In$_{2}$Mg$_{2}$La$_{2}$Ba (R$\bar{3}$m, no. 166) / r2SCAN / electric field gradient V$_{zz}$ at Ba -3.32 ×10²¹ V/m² / (V$_{xx}$ − V$_{yy}$)/V$_{zz}$ at the Ba site 0.00 / magnitude of e²qQ/h at the Ba site 18.9 MHz / highest Ba NQR frequency 9.46 MHz / electric field gradient V$_{zz}$ at La 0.21 ×10²¹ V/m² / (V$_{xx}$ − V$_{yy}$)/V$_{zz}$ at the La site 0.00
Ge2SbO6 (C2/c) / r2SCAN / modulus of elasticity in shear 30.9 GPa / E 78.9 GPa / ν 0.28 / density 4.78 g/cm3 / K 58.5 GPa / universal anisotropy index A^U 2.3
HfSrS$_{3}$ (R$\bar{3}$, no. 148) / r2SCAN / volume per atom 25.4 Å³/atom
PbCaSr (Pnma, no. 62) / r2SCAN / convex hull distance ΔE$_{hull}$ 0.0 meV atom⁻¹ / E$_{coh}$ per atom 2.99 eV atom⁻¹ / density 5.19 g/cm3 / SOC-corrected formation energy -0.777 eV atom⁻¹